Crystal & Symmetry & System & Theory & Result & experimental value \\
\hline
Ra$_4$Cu$_3$TeO$_{12}$ & C2/m & - & DFT (r2SCAN) & largest local moment 0.89 μB; magnetization 0.00 T; energetic preference for ferromagnetism over the lowest-lying alternative ordering -17 meV per magnetic atom & - \\
Nb$_2$ZrTiN$_4$ & P4mm & - & WC & theoretical band gap 0.00 eV & - \\
Cs3AuSn4 & Pmmn & - & r²SCAN+rVV10 & hole effective mass in the heaviest direction 36.93 m₀; separation ΔE between the top valence band and the next lower band at the hole band edge 0.01 eV; smallest vertical gap to the next band up among states near the conduction band edge 0.00 eV; smallest separation ΔE$_{min}$ to the next band for near-edge hole states 0.00 eV; max(⟨m$_e$*⟩, ⟨m$_h$*⟩) 0.62 m₀; e–h directional contrast 3.6 & - \\
Sr3Ni2O6 & I4/mmm & - & r²SCAN+U & formation energy from the elements -2.15 eV/atom & - \\
La$_2$CuTe$_4$ & P2$_1$/m & - & r²SCAN+rVV10 & magnetization M 0.00 μB per atom & - \\
BaMgSnS4 & Ama2 & - & hybrid DFT (HSE06) & theoretical minimum direct band gap 3.68 eV & - \\
Li$_5$Hg$_3$ & P6$_3$/mcm & wavelength: 633, thickness: 10 & DFT-PBEsol & minimum ħω_p over polarizations 4.65 eV; second-largest principal plasma energy ħω_p as a fraction of the largest 0.74; reflectivity at 633 nm 85 %; plasmonic FOM (−Re ε/Im ε) at 633 nm 2.45; perceptual lightness L* 94; a* (redness/greenness) -2 & - \\
ZnSe & Fm-3m & - & DFT-PBEsol & DOS near E$_F$ (about ±0.2 eV) 0.291 states/eV per atom; mean Fermi velocity ⟨v$_F$⟩ 5.081 10⁵ m/s; G$_H$ 38.27 GPa; Young's modulus E in the Hill approximation 99.66 GPa; relative energy vs. the wurtzite polymorph 252.4 meV/atom; Poisson's ratio (Hill) 0.302 & ZnSe (F-43m): shear modulus = 29 GPa (polycrystal, 298 K); ZnSe (cubic, F-43m): Young's modulus = 67.2 GPa; ZnSe (sphalerite, F-43m): Poisson's ratio = 0.28 (CVD material) \\